DFT results

## AgPSe in Pnma, p-type conduction
HSE06 with spin–orbit coupling results
Seebeck coefficient α for a doping density of 1e+18/cm³ at 300 K: -28 uV/K
Seebeck coefficient α for a doping density of 1e+19/cm³ at 300 K: 76 uV/K
Seebeck coefficient α for a doping density of 1e+20/cm³ at 300 K: 70 uV/K
Seebeck coefficient α for a doping density of 1e+21/cm³ at 300 K: 29 uV/K

## AgMg2AlTe4 in I-42m, CB electrons
r2SCAN with spin–orbit coupling results
Seebeck coefficient α for a doping density of 1e+18/cm³ at 300 K: -275 uV/K
Seebeck coefficient α for a doping density of 1e+19/cm³ at 300 K: -108 uV/K
Seebeck coefficient α for a doping density of 1e+20/cm³ at 300 K: -55 uV/K

## BOS in P1, p-type conduction
r2SCAN with spin–orbit coupling results
remark: The undoped crystal's own electrons and holes change the coefficient by 10 μV/K or more up to 10¹⁸ per cm³ at 900 K, and the second set's often at heavier doping and lower temperature too. Those values hang on the gap, and on giving electrons and holes the same relaxation time. r2SCAN usually makes a gap too narrow. HSE06 gives these bands a gap of 2.17 eV
Seebeck coefficient α for a doping density of 1e+18/cm³ at 300 K: 491 uV/K
Seebeck coefficient α for a doping density of 1e+19/cm³ at 300 K: 295 uV/K
Seebeck coefficient α for a doping density of 1e+20/cm³ at 300 K: 123 uV/K
Seebeck coefficient α for a doping density of 1e+21/cm³ at 300 K: 37 uV/K

## La2Pt2O7 in Fd-3m, p-type conduction
HSE06 with spin–orbit coupling results
remark: The holes are so heavy that they may hop rather than move in bands, which the calculation assumes
Seebeck coefficient α for a doping density of 1e+18/cm³ at 300 K: 799 uV/K
Seebeck coefficient α for a doping density of 1e+19/cm³ at 300 K: 600 uV/K
Seebeck coefficient α for a doping density of 1e+20/cm³ at 300 K: 402 uV/K
Seebeck coefficient α for a doping density of 1e+21/cm³ at 300 K: 207 uV/K

## CuGaTeSe in I2_12_12_1, CB electrons
r2SCAN with spin–orbit coupling results
remark: The undoped crystal's own electrons and holes change the coefficient by 10 μV/K or more up to 10¹⁸ per cm³ at 900 K, and the second set's often at heavier doping and lower temperature too. Those values hang on the gap, and on giving electrons and holes the same relaxation time. r2SCAN usually makes a gap too narrow. HSE06 gives these bands a gap of 1.09 eV
Seebeck coefficient α for a doping density of 1e+18/cm³ at 300 K: -179 uV/K
Seebeck coefficient α for a doping density of 1e+19/cm³ at 300 K: -62 uV/K
Seebeck coefficient α for a doping density of 1e+20/cm³ at 300 K: -53 uV/K

## RbSbBrF3 in P-1, p-type conduction
HSE06 with spin–orbit coupling results
remark: The holes are so heavy that they may hop rather than move in bands, which the calculation assumes
Seebeck coefficient α for a doping density of 1e+18/cm³ at 300 K: 736 uV/K
Seebeck coefficient α for a doping density of 1e+19/cm³ at 300 K: 537 uV/K
Seebeck coefficient α for a doping density of 1e+20/cm³ at 300 K: 338 uV/K
Seebeck coefficient α for a doping density of 1e+21/cm³ at 300 K: 135 uV/K

## monoclinic germanium phosphide in C2/m, p-type conduction
HSE06 with spin–orbit coupling results
Seebeck coefficient α for a doping density of 1e+18/cm³ at 300 K: 461 uV/K
Seebeck coefficient α for a doping density of 1e+19/cm³ at 300 K: 268 uV/K
Seebeck coefficient α for a doping density of 1e+20/cm³ at 300 K: 109 uV/K
Seebeck coefficient α for a doping density of 1e+21/cm³ at 300 K: 16 uV/K

## AgBiZnO4 in Imma, CB electrons
r2SCAN with spin–orbit coupling results
remark: The undoped crystal's own electrons and holes change the coefficient by 10 μV/K or more up to 10²⁰ per cm³ at 300 K, up to 10²⁰ at 600 K and up to 10²⁰ at 900 K, and the second set's often at heavier doping and lower temperature too. Those values hang on the overlap, and on giving electrons and holes the same relaxation time. r2SCAN can close a real gap. HSE06 gives these bands a gap of 0.37 eV
Seebeck coefficient α for a doping density of 1e+18/cm³ at 300 K: -32 uV/K
Seebeck coefficient α for a doping density of 1e+19/cm³ at 300 K: -34 uV/K
Seebeck coefficient α for a doping density of 1e+20/cm³ at 300 K: -48 uV/K
Seebeck coefficient α for a doping density of 1e+21/cm³ at 300 K: -17 uV/K

## sodium hexahydroxyplatinate (Na2Pt(OH)6) in P-3, CB electrons
r2SCAN with spin–orbit coupling results
Seebeck coefficient α for a doping density of 1e+18/cm³ at 300 K: -668 uV/K
Seebeck coefficient α for a doping density of 1e+19/cm³ at 300 K: -470 uV/K
Seebeck coefficient α for a doping density of 1e+20/cm³ at 300 K: -274 uV/K
Seebeck coefficient α for a doping density of 1e+21/cm³ at 300 K: -98 uV/K

## CaCdPb in P-62m, p-type conduction
HSE06 with spin–orbit coupling results
Seebeck coefficient α for a doping density of 1e+18/cm³ at 300 K: -29 uV/K
Seebeck coefficient α for a doping density of 1e+19/cm³ at 300 K: -29 uV/K
Seebeck coefficient α for a doping density of 1e+20/cm³ at 300 K: -32 uV/K
Seebeck coefficient α for a doping density of 1e+21/cm³ at 300 K: 8 uV/K

## YAgS2 in P3m1, CB electrons
HSE06 with spin–orbit coupling results
Seebeck coefficient α for a doping density of 1e+18/cm³ at 300 K: -624 uV/K
Seebeck coefficient α for a doping density of 1e+19/cm³ at 300 K: -427 uV/K
Seebeck coefficient α for a doping density of 1e+20/cm³ at 300 K: -235 uV/K
Seebeck coefficient α for a doping density of 1e+21/cm³ at 300 K: -87 uV/K

## Sr3GeS4 in Pmn21, electrons
r2SCAN with spin–orbit coupling results
Seebeck coefficient α for a doping density of 1e+18/cm³ at 300 K: -499 uV/K
Seebeck coefficient α for a doping density of 1e+19/cm³ at 300 K: -301 uV/K
Seebeck coefficient α for a doping density of 1e+20/cm³ at 300 K: -112 uV/K
Seebeck coefficient α for a doping density of 1e+21/cm³ at 300 K: -41 uV/K

## NaBa4Bi3O12 in Im-3m, p-type conduction
r2SCAN with spin–orbit coupling results
remark: The undoped crystal's own electrons and holes change the coefficient by 10 μV/K or more up to 10¹⁸ per cm³ at 900 K, and the second set's often at heavier doping and lower temperature too. Those values hang on the gap, and on giving electrons and holes the same relaxation time. r2SCAN usually makes a gap too narrow. HSE06 gives these bands a gap of 2.13 eV
Seebeck coefficient α for a doping density of 1e+18/cm³ at 300 K: 738 uV/K
Seebeck coefficient α for a doping density of 1e+19/cm³ at 300 K: 540 uV/K
Seebeck coefficient α for a doping density of 1e+20/cm³ at 300 K: 344 uV/K
Seebeck coefficient α for a doping density of 1e+21/cm³ at 300 K: 158 uV/K

## beta1-K2ThF6, CB electrons
r2SCAN with spin–orbit coupling results
remark: The electrons are so heavy that they may hop rather than move in bands, which the calculation assumes
Seebeck coefficient α for a doping density of 1e+18/cm³ at 300 K: -747 uV/K
Seebeck coefficient α for a doping density of 1e+19/cm³ at 300 K: -549 uV/K
Seebeck coefficient α for a doping density of 1e+20/cm³ at 300 K: -353 uV/K
Seebeck coefficient α for a doping density of 1e+21/cm³ at 300 K: -172 uV/K

## RbZn2(BO3)Cl2 in R32, p-type conduction
HSE06 with spin–orbit coupling results
Seebeck coefficient α for a doping density of 1e+18/cm³ at 300 K: 672 uV/K
Seebeck coefficient α for a doping density of 1e+19/cm³ at 300 K: 474 uV/K
Seebeck coefficient α for a doping density of 1e+20/cm³ at 300 K: 276 uV/K
Seebeck coefficient α for a doping density of 1e+21/cm³ at 300 K: 91 uV/K

## monoclinic arsenic telluride, p-type conduction
r2SCAN with spin–orbit coupling results
remark: The undoped crystal's own electrons and holes change the coefficient by 10 μV/K or more up to 10¹⁹ per cm³ at 600 K and up to 10²⁰ at 900 K, and the second set's often at heavier doping and lower temperature too. Those values, of which some even have their sign reversed, hang on the gap, and on giving electrons and holes the same relaxation time. r2SCAN usually makes a gap too narrow. HSE06 gives these bands a gap of 0.58 eV
Seebeck coefficient α for a doping density of 1e+18/cm³ at 300 K: 434 uV/K
Seebeck coefficient α for a doping density of 1e+19/cm³ at 300 K: 246 uV/K
Seebeck coefficient α for a doping density of 1e+20/cm³ at 300 K: 117 uV/K
Seebeck coefficient α for a doping density of 1e+21/cm³ at 300 K: 47 uV/K

## Lu(OH)2Cl in P2_1/m, p-type conduction
HSE06 with spin–orbit coupling results
Seebeck coefficient α for a doping density of 1e+18/cm³ at 300 K: 587 uV/K
Seebeck coefficient α for a doping density of 1e+19/cm³ at 300 K: 390 uV/K
Seebeck coefficient α for a doping density of 1e+20/cm³ at 300 K: 204 uV/K
Seebeck coefficient α for a doping density of 1e+21/cm³ at 300 K: 74 uV/K

## SbSiTe3 in R-3, p-type conduction
HSE06 with spin–orbit coupling results
Seebeck coefficient α for a doping density of 1e+18/cm³ at 300 K: 453 uV/K
Seebeck coefficient α for a doping density of 1e+19/cm³ at 300 K: 264 uV/K
Seebeck coefficient α for a doping density of 1e+20/cm³ at 300 K: 113 uV/K
Seebeck coefficient α for a doping density of 1e+21/cm³ at 300 K: 30 uV/K